Calculated properties

Calculations on CuTaNbS4 (P3m1, no. 156) with r²SCAN+rVV10 yield a Drude plasma energy ħΩ_p of 2.48 eV, an rms Fermi velocity ⟨v_F²⟩^(1/2) of 3.59 ×10⁵ m/s, an interconnect figure of merit ρλ of 29.7 ×10⁻¹⁶ Ω m², a lowest plasma frequency ωp of 0.42 eV, an ωp,max of 3.02 eV and a resistivity–mean free path product along the best axis of 20.0 ×10⁻¹⁶ Ω m².

With r²SCAN, we obtain for Ca3Mg2In4 (C2/m, no. 12) a Drude plasma energy ħΩ_p of 2.93 eV, an rms Fermi velocity ⟨v_F²⟩^(1/2) of 5.38 ×10⁵ m/s, an interconnect figure of merit ρλ of 32.4 ×10⁻¹⁶ Ω m², a lowest plasma frequency ωp of 2.54 eV, an ωp,max of 3.29 eV and a resistivity–mean free path product along the best axis of 25.8 ×10⁻¹⁶ Ω m².

Calculations on MgAg2Ga (P63/mmc, no. 194) with r²SCAN yield a Drude plasma energy ħΩ_p of 6.56 eV, an rms Fermi velocity ⟨v_F²⟩^(1/2) of 11.1 ×10⁵ m/s, an interconnect figure of merit ρλ of 13.1 ×10⁻¹⁶ Ω m², a lowest plasma frequency ωp of 4.82 eV, an ωp,max of 7.28 eV and a resistivity–mean free path product along the best axis of 11.0 ×10⁻¹⁶ Ω m².

Calculations on Sr2PtAu3Sn4 (P-4m2, no. 115) with r²SCAN yield a Drude plasma energy ħΩ_p of 5.06 eV, an rms Fermi velocity ⟨v_F²⟩^(1/2) of 7.44 ×10⁵ m/s, an interconnect figure of merit ρλ of 15.1 ×10⁻¹⁶ Ω m², a lowest plasma frequency ωp of 3.65 eV, an ωp,max of 5.63 eV and a resistivity–mean free path product along the best axis of 12.1 ×10⁻¹⁶ Ω m².

Calculations on CaY2Co (C2/m) with r²SCAN yield a Drude plasma energy ħΩ_p of 1.66 eV, an rms Fermi velocity ⟨v_F²⟩^(1/2) of 2.03 ×10⁵ m/s, an interconnect figure of merit ρλ of 40.0 ×10⁻¹⁶ Ω m², a lowest plasma frequency ωp of 1.25 eV, an ωp,max of 1.99 eV and a resistivity–mean free path product along the best axis of 31.4 ×10⁻¹⁶ Ω m².

Calculations on Ba2Pt (P-3m1, no. 164) with r²SCAN+rVV10 yield a Drude plasma energy ħΩ_p of 2.60 eV, an rms Fermi velocity ⟨v_F²⟩^(1/2) of 5.00 ×10⁵ m/s, an interconnect figure of merit ρλ of 37.4 ×10⁻¹⁶ Ω m², a lowest plasma frequency ωp of 2.45 eV, an ωp,max of 2.67 eV and a resistivity–mean free path product along the best axis of 37.3 ×10⁻¹⁶ Ω m².

With r²SCAN+rVV10, we obtain for ordered Ta0.5Nb0.5Se2 (P-6m2, no. 187) a Drude plasma energy ħΩ_p of 1.78 eV, an rms Fermi velocity ⟨v_F²⟩^(1/2) of 3.03 ×10⁵ m/s, an interconnect figure of merit ρλ of 50.7 ×10⁻¹⁶ Ω m², a lowest plasma frequency ωp of 1.26 eV, an ωp,max of 1.99 eV and a resistivity–mean free path product along the best axis of 39.5 ×10⁻¹⁶ Ω m².

With r²SCAN, we obtain for Pd5Pt6Bi (Immm, no. 71) a Drude plasma energy ħΩ_p of 3.33 eV, an rms Fermi velocity ⟨v_F²⟩^(1/2) of 2.24 ×10⁵ m/s, an interconnect figure of merit ρλ of 11.3 ×10⁻¹⁶ Ω m², a lowest plasma frequency ωp of 3.10 eV, an ωp,max of 3.56 eV and a resistivity–mean free path product along the best axis of 10.5 ×10⁻¹⁶ Ω m².

With r²SCAN, we obtain for Ni5Pt2Si3 (Cmc21, no. 36) a Drude plasma energy ħΩ_p of 2.82 eV, an rms Fermi velocity ⟨v_F²⟩^(1/2) of 2.64 ×10⁵ m/s, an interconnect figure of merit ρλ of 18.5 ×10⁻¹⁶ Ω m², a lowest plasma frequency ωp of 2.52 eV, an ωp,max of 3.11 eV and a resistivity–mean free path product along the best axis of 13.9 ×10⁻¹⁶ Ω m².

With r²SCAN, we obtain for WFe4Al3 (P4/mmm, no. 123) a Drude plasma energy ħΩ_p of 3.01 eV, an rms Fermi velocity ⟨v_F²⟩^(1/2) of 2.95 ×10⁵ m/s, an interconnect figure of merit ρλ of 17.1 ×10⁻¹⁶ Ω m², a lowest plasma frequency ωp of 2.16 eV, an ωp,max of 3.36 eV and a resistivity–mean free path product along the best axis of 14.4 ×10⁻¹⁶ Ω m².

With r²SCAN, we obtain for SrMnIrSi2 (I-4m2, no. 119) a Drude plasma energy ħΩ_p of 3.57 eV, an rms Fermi velocity ⟨v_F²⟩^(1/2) of 4.90 ×10⁵ m/s, an interconnect figure of merit ρλ of 20.1 ×10⁻¹⁶ Ω m², a lowest plasma frequency ωp of 3.40 eV, an ωp,max of 3.64 eV and a resistivity–mean free path product along the best axis of 18.0 ×10⁻¹⁶ Ω m².

With r²SCAN, we obtain for KCuCoSe3 (P21/m, no. 11) a Drude plasma energy ħΩ_p of 1.82 eV, an rms Fermi velocity ⟨v_F²⟩^(1/2) of 2.26 ×10⁵ m/s, an interconnect figure of merit ρλ of 36.7 ×10⁻¹⁶ Ω m², a lowest plasma frequency ωp of 0.41 eV, an ωp,max of 2.72 eV and a resistivity–mean free path product along the best axis of 18.0 ×10⁻¹⁶ Ω m².

With r²SCAN+rVV10, we obtain for RhIn6Sb2 (P-62m) a Drude plasma energy ħΩ_p of 4.63 eV, an rms Fermi velocity ⟨v_F²⟩^(1/2) of 7.63 ×10⁵ m/s, an interconnect figure of merit ρλ of 18.2 ×10⁻¹⁶ Ω m², a lowest plasma frequency ωp of 4.52 eV, an ωp,max of 4.83 eV and a resistivity–mean free path product along the best axis of 16.7 ×10⁻¹⁶ Ω m².

Calculations on MgNiP (Pnma, no. 62) with r²SCAN yield a Drude plasma energy ħΩ_p of 3.89 eV, an rms Fermi velocity ⟨v_F²⟩^(1/2) of 4.28 ×10⁵ m/s, an interconnect figure of merit ρλ of 14.6 ×10⁻¹⁶ Ω m², a lowest plasma frequency ωp of 2.39 eV, an ωp,max of 5.33 eV and a resistivity–mean free path product along the best axis of 7.58 ×10⁻¹⁶ Ω m².

With r²SCAN, we obtain for Sr4Pd2Au (Cm, no. 8) a Drude plasma energy ħΩ_p of 2.42 eV, an rms Fermi velocity ⟨v_F²⟩^(1/2) of 4.28 ×10⁵ m/s, an interconnect figure of merit ρλ of 39.1 ×10⁻¹⁶ Ω m², a lowest plasma frequency ωp of 1.87 eV, an ωp,max of 2.84 eV and a resistivity–mean free path product along the best axis of 29.4 ×10⁻¹⁶ Ω m².

With r²SCAN, we obtain for Cu2TiAl (P63/mmc) a Drude plasma energy ħΩ_p of 3.27 eV, an rms Fermi velocity ⟨v_F²⟩^(1/2) of 3.84 ×10⁵ m/s, an interconnect figure of merit ρλ of 18.2 ×10⁻¹⁶ Ω m², a lowest plasma frequency ωp of 3.05 eV, an ωp,max of 3.66 eV and a resistivity–mean free path product along the best axis of 13.9 ×10⁻¹⁶ Ω m².